Simulation summary

At the N12 level, Nb6GaBi (Pm-3) shows a cell volume (8 atoms) of 143.5 Å³.

According to r²SCAN+SOC, PbGeTe4 (I422) has a unit cell volume of 375.9 Å³ and a number of formula units Z of 2.

At the r²SCAN+D3(BJ) level, C5H5Cl3Ti (P2_1/m) shows a unit cell volume (Z = 2) of 394.0 Å³.

According to r²SCAN+rVV10, PbSb2O6 (P-31m) has a unit cell volume of 130.7 Å³, a number of atoms in the cell of 9 and a volume per atom of 14.52 Å³.

At the r2SCAN level, Ta2CN (I4_1/amd) shows a volume of the unit cell (16 atoms) of 174.6 Å³ and a volume per atom of 10.91 Å³.

At the r2SCAN level, MgPtZn2 (Pnma) shows a unit-cell volume (Z = 4) of 269.1 Å³.

At the PBE level, YGaSc2Al2N6 (C2) shows a unit cell volume of 262.5 Å³ and a number of atoms in the cell of 24.

According to HSE06+D3, Hg3Se2S (C2) has a cell volume of 291.4 Å³ and a number of atoms in the cell of 12.

At the r2SCAN level, Si3C (P-6m2) shows a unit cell volume (Z = 2) of 121.7 Å³.

At the PBE level, ZnFe2Se4 (Fd-3m) (remark: not the ground state) shows a unit cell volume of 1073 Å³ and a number of atoms in the cell of 56.

According to r2SCAN, Cu2CrSnS4 (I-42m) (remark: doubtful) has a conventional cell volume (Z = 2) of 323.9 Å³ and a volume per atom of 20.25 Å³.

At the PBEsol level, Y3BiO4SeS (Amm2) shows a unit cell volume of 339.2 Å³ and a number of atoms in the cell of 20.

At the r²SCAN+rVV10 level, Sn5AsTe4 (I4/mmm) shows a unit-cell volume (Z = 2) of 598.8 Å³.

According to r²SCAN+rVV10, RbSeS (P-1) has a unit cell volume of 761.3 Å³ and a number of formula units Z of 8.

According to r2SCAN, Tl2RuO4 (Pnma) has a unit cell volume of 538.2 Å³, a number of atoms in the cell of 28 and a volume per atom of 19.22 Å³.

At the PET-MAD-S 1.6 (machine-learned potential) level, W2Nb (I4/mmm) shows a unit cell volume (Z = 2) of 99.84 Å³.